Simulation summary

## AlCrF₆ (R3̄, rhombohedral)
r2SCAN+U results
mean on site force constant (Al): 372 N/m
mean on site force constant (Cr): 460 N/m
mean on site force constant (F): 171 N/m

## MgVO(AsO₄) (P2₁2₁2₁, orthorhombic)
r2SCAN meta-GGA results
mean on site force constant (Mg): 162 N/m
mean on site force constant (V): 315 N/m
mean on site force constant (As): 790 N/m
mean on site force constant (O): 264 N/m

## Sc3SbTe3 (I4132)
r2SCAN+rVV10 results
mean on site force constant (Sc): 95 N/m
mean on site force constant (Sb): 121 N/m
mean on site force constant (Te): 91 N/m

## Sr(N₃)₂ (Fddd, orthorhombic)
r2SCAN meta-GGA results
mean on site force constant (Sr): 98 N/m
mean on site force constant (N): 707 N/m

## AgC₆F₅ (Cmcm, orthorhombic)
r2SCAN+rVV10 results
mean on site force constant (Ag): 109 N/m
mean on site force constant (C): 745 N/m
mean on site force constant (F): 261 N/m

## Ba₂MnNbO₆ (I4/mmm, tetragonal)
r2SCAN+U results
mean on site force constant (Ba): 117 N/m
mean on site force constant (Mn): 270 N/m
mean on site force constant (Nb): 425 N/m
mean on site force constant (O): 165 N/m

## C₆H₈CdCl₂N₂ (P2₁/m, monoclinic)
r2SCAN+rVV10 results
mean on site force constant (N): 767 N/m
mean on site force constant (H): 249 N/m
mean on site force constant (Cd): 105 N/m
mean on site force constant (C): 791 N/m
mean on site force constant (Cl): 54 N/m

## BaSrSi (Pnma, orthorhombic)
r2SCAN meta-GGA results
mean on site force constant (Ba): 58 N/m
mean on site force constant (Sr): 42 N/m
mean on site force constant (Si): 56 N/m